Computed values

Crystal & Space group & Theory & Maximum hole effective mass over all directions [m_e] & Effective hole mass for density of states calculations [m_e] & Effective valence band density of states (300 K) [cm^-3] \\
\hline
tetragonal Ca2Sb & I4/mmm & HSE06 & 1.5 & 2.7 & 1.1e+20 \\